First-principles data

Ba4SrGa5Sn [P-6m2], (10-10) surface, ending in 2 Ba over 2 Ga by DFT (r2SCAN) -> WF 2.39 eV
(20-21) TiReB surface [No. 189] by DFT (r2SCAN) -> WF 4.40 eV
(40-1) LaTi2Pd2 surface [No. 12] by DFT (r2SCAN) -> WF 3.35 eV
(011) ZnMnHfS4 surface [No. 74], terminated by half a layer of S, with S beneath by DFT (r2SCAN) -> WF 6.32 eV
(221) B2 YPd surface by DFT (r2SCAN) -> WF 3.12 eV
Ba6Pd2Zn, (11-20) film, about 8 Å thick (on the ordered crystal's own axes) by hybrid DFT (HSE06) (remark: doubtful: this k-mesh is coarse for a metal) -> WF 2.21 eV
(0001) NdRuBr surface [No. 164] by r2SCAN+rVV10 -> WF 4.70 eV
(0001) InSn3 surface [No. 194], 5.5 Å film by WC -> WF 4.25 eV
IrAuSn4 [P4/mmm], (101) surface, 11.3 Å film by DFT (r2SCAN) -> WF 4.28 eV
(01-18) Mg3Ag4Ga surface [No. 166] by DFT (r2SCAN) -> WF 4.19 eV
(110) YZr2N3 surface [No. 129] by DFT (r2SCAN) -> WF 1.98 eV
(101) ZrVGe surface [No. 139], Zr-terminated, with Ge beneath by DFT (r2SCAN) -> WF 3.13 eV
(11-20) Ni3Ru2Al6 surface [No. 164], no spin by DFT (r2SCAN) -> WF 4.78 eV
(001) Ti2MoGe2Si4 surface [No. 21], 13.1 Å film by DFT (r2SCAN) -> WF 3.74 eV
CaRuSn [P4/nmm], (100) surface, 6.8 Å film by r2SCAN+rVV10 -> WF 3.67 eV
(11-21) YbPdPb surface [No. 189], terminated by half a layer of Pd, with 2 Pd beneath by DFT (r2SCAN) -> WF 3.62 eV
(130) Rh8Zn5B4 surface [No. 65], Zn-terminated, with Rh beneath by DFT (r2SCAN) -> WF 4.40 eV
(110) Ir3Sn7 surface [No. 229], terminated by half a layer of Sn, with Sn and Ir beneath by DFT (r2SCAN) -> WF 4.57 eV
(110) WIr surface [No. 123], 5.8 Å film by DFT (LDA) -> WF 5.10 eV
(101) Sr4Cu2Fe3O8Se2 surface [No. 139], terminated by 2 Cu, with 2 Se beneath by DFT (r2SCAN) -> WF 5.77 eV
(001) WPt2 surface [No. 63], 4.5 Å film by DFT (r2SCAN) -> WF 5.17 eV
VB4 [Pnnm], (101) surface by DFT (r2SCAN) -> WF 4.64 eV
(001) Zr2Zn surface [No. 139] by r2SCAN+rVV10 -> WF 4.16 eV
(110) BaSnSb2 surface [No. 140], terminated by half a layer of Ba, with Sb beneath by r2SCAN+rVV10 -> WF 2.47 eV
(110) L12 Cu3Al surface [No. 221] by DFT (r2SCAN) -> WF 4.57 eV
Mo2FeB2 [P4/mbm], (201) surface, ending in B over Mo by DFT (r2SCAN) -> WF 4.77 eV
(010) La3Au2Si4 surface [No. 12], 8.5 Å film by DFT (r2SCAN) -> WF 3.40 eV
MoCr2Mn2 [I4/mmm], (116) surface by r2SCAN+rVV10 -> WF 3.86 eV
VW3 [Fm-3m], (331) surface by DFT (r2SCAN) -> WF 4.46 eV
Nb2RuPtSn2 [I-42d], (101) surface, ending in NbSn over Pt, NbSn and Ru by DFT (r2SCAN) -> WF 4.29 eV
(01-11) Ti2Nb3Mo4 surface [No. 164] by r2SCAN+rVV10 -> WF 3.59 eV
(132) Y2Zn5Si surface [No. 63] by DFT (r2SCAN) -> WF 3.93 eV